[DFT-r2SCAN] Ca11Mn2N10 in No. 8: net moment per formula unit = 2.00 μB
[LDA (VWN)] Pb2FeTaO6 (lead iron tantalate) in No. 123 (remark: not the ground state): total magnetic moment per formula unit = 3.71 μB
[PBEsol+SOC] AgErS2 in R-3m (remark: another spin order may be lower): total magnetic moment = 2.73 μB/formula unit
[r²SCAN+rVV10] CsAtF in No. 139: net magnetic moment = 0.00 μB/formula unit
[DFT-r2SCAN] Yb5CuSn3 in P63/mcm: total magnetic moment = 0.00 μB per formula unit
[DFT-PBEsol] SrAu3Ni2 in No. 191: magnetic moment = 0.24 μB per formula unit
[r²SCAN+D4] SrCuO6I in No. 149 (remark: other calculations of this phase find no net moment): net moment per formula unit = 2.00 μB
[PBE+U] TlFeSn2O6 in P4mm: magnetic moment = 0.00 μB per formula unit
[r²SCAN+rVV10] Rb4PtC2I2 in No. 12: M_tot per f.u. = 0.00 Bohr magnetons
[r²SCAN+rVV10] Ga2Te5 (digallium pentatelluride) in No. 87: net magnetic moment = 0.00 μB/formula unit
[r²SCAN+rVV10] AlB2-type hafnium diboride: net magnetic moment = 0.00 μB per formula unit
[DFT-r2SCAN] Re3B4 in Cmcm: magnetic moment = 0.00 μB per formula unit
[DFT-r2SCAN] Ac3I in No. 187: total magnetic moment = 0.00 μB/formula unit
[DFT-r2SCAN] HfInGa2 in No. 123: net moment = 0.00 μB/formula unit
[r²SCAN+rVV10] VSe4 in No. 15: net moment per formula unit = 1.0 μB
[r²SCAN+U] CsV3O6(SeO3)2 in No. 173: total magnetic moment per formula unit = 0.00 μB
[DFT-r2SCAN] MnTiH6 in No. 166 (remark: another spin order may be lower): net magnetic moment = 2.34 μB/formula unit
[DFT (LDA)] CdCl2-type nickel chloride (remark: other calculations of this phase find no net moment): net magnetic moment = 2.00 μB per formula unit
[DFT-r2SCAN] BaTiN2 in P4/nmm: total magnetic moment = 0.00 μB/formula unit
[DFT-r2SCAN] MgTi in P4/nmm (remark: the magnetic order is undecided): total spin moment = 0.3 μB per formula unit
[DFT-r2SCAN] Y2CoNiSn4 in Pm: M_tot per f.u. = 0.00 Bohr magnetons
[DFT-r2SCAN] Ag2SiTe2Se in No. 36: total magnetic moment = 0.00 μB per formula unit
[DFT-r2SCAN] Y3ZnN in No. 221: magnetic moment = 0.00 μB per formula unit
[DFT-r2SCAN] CrRh4RuAl2 in P4/mmm (remark: another spin order may be lower): total spin moment = 2.83 μB/formula unit